DFT results

| crystal | space group | theory | result |
|---|---|---|---|
| TaWS2Se2 | P-6m2, no. 187 | PBE+D3(BJ) | unit cell volume (Z = 1) 115.9 Å³; volume per atom 19.31 Å³ |
| Fe2CoPt | Pmmm | GGA-PBEsol | unit cell volume 48.63 Å³; number of formula units Z 1 |
| TaNb3As2P2 | Cm, no. 8 | GGA-PBEsol | unit cell volume 261.1 Å³; number of formula units Z 2 |
| Zr2MnFeRu4 | I4/mmm, no. 139 | r2SCAN+rVV10 | unit cell volume (Z = 2) 243.0 Å³ |
| Pu2Br8F | C2/m, no. 12 | r2SCAN+rVV10 | volume of the conventional unit cell (22 atoms) 782.3 Å³ |
| Si5C2Ge3 | I-4m2, no. 119 | GFN1-xTB (tight binding) | unit-cell volume 349.9 Å³; number of formula units Z 2 |
| In3Ga2N2As3 | R3m | GGA-PBE | conventional cell volume (hexagonal axes, Z = 3) 652.3 Å³; volume per atom 21.74 Å³ |
| Na2SiS3 | Cmc2_1, no. 36 | GGA-PBEsol | unit cell volume 568.7 Å³; number of atoms in the cell 24; volume per atom 23.69 Å³ |
| Ag3NbS3Te | R3m, no. 160 | GGA-PBEsol | conventional cell volume (hexagonal axes, 24 atoms) 645.2 Å³; volume per atom 26.88 Å³ |
| ZnCrAsO6 | P42nm | r2SCAN+U | unit cell volume 172.3 Å³; number of atoms in the cell 18 |
| Mn2Ni3Sn2 | P-4m2 | r²SCAN | unit cell volume (7 atoms) 105.4 Å³ |
| PtAg3Zn4 | P4/mmm | r²SCAN | cell volume 121.5 Å³; number of formula units Z 1; volume per atom 15.19 Å³ |